We ran r2SCAN+rVV10 on Cu(111) on LaPO4(010) (monazite structure) (remark: this method failed a lab check: a work of adhesion's change between two substrates) and found that its work of separation is 0.59 J/m², its work of adhesion (at most twice the metal's surface energy) is 0.59 J/m² and its contact angle is 133 degrees.
We ran r2SCAN+rVV10 on R-3c AlF3 (01-12)/Pm-3m Ca3SnO (100), lattice match 2 and found that its work of separation is 1.20 J/m², its shortest distance across is 1.77 Å and its interface dipole is 2.68 eV.